Compound	Symmetry	System	Theory	Remark	net magnetization [μB/atom]
barium europium zinc oxide (Ba$_{5}$Eu$_{8}$Zn$_{4}$O$_{21}$)	I4/m, tetragonal	-	r2SCAN	-	1.3
CoPd$_{4}$In intermetallic	Cmmm, orthorhombic	-	PBEsol	-	0.4
NaYPu₂S₄	P2/m	-	r2SCAN	-	0.0
Heusler Pd$_{2}$MnIn	-	-	r2SCAN	-	1.1
Pa$_{2}$NiBi$_{4}$ intermetallic	P$\bar{4}$m2, tetragonal	-	r2SCAN+rVV10	-	0.0
barium beryllium oxide (BaBeO$_{2}$)	I$\bar{4}$2d, tetragonal	-	r2SCAN	-	0.0
Tl$_{2}$Ra$_{2}$Cu$_{2}$HgO$_{8}$	I4mm, tetragonal	-	r2SCAN+U	-	0.0
Mn$_{2}$Fe$_{2}$IrPtAl$_{2}$	P$\bar{4}$m2, tetragonal	-	r2SCAN	-	0.0
zirconium iron phosphide (Zr$_{2}$Fe$_{12}$P$_{7}$)	P$\bar{6}$, hexagonal	-	r2SCAN	-	0.0
kusachiite (copper bismuth oxide)	-	-	r2SCAN	-	0.0
copper manganese arsenide (CuMnAs)	P4/nmm, tetragonal	-1% (001) biaxial strain	PBEsol+SOC	not the ground state	0.9
sodium lanthanum neptunium sulfide (Na$_{2}$LaNpS$_{4}$)	P2/m, monoclinic	-	r2SCAN	-	0.0
lanthanum zinc telluride (La$_{2}$ZnTe)	Cmcm, orthorhombic	-	r2SCAN+rVV10	-	0.0
Ba$_{2}$NdSbO$_{6}$	R$\bar{3}$, rhombohedral	-	r2SCAN+rVV10	4f moments left out	0.0
pyrochlore dysprosium titanate	-	-	r2SCAN	4f moments left out	0.0
V$_{3}$Sb$_{2}$S$_{6}$	P6$_{3}$/mcm, hexagonal	-	r2SCAN	-	0.0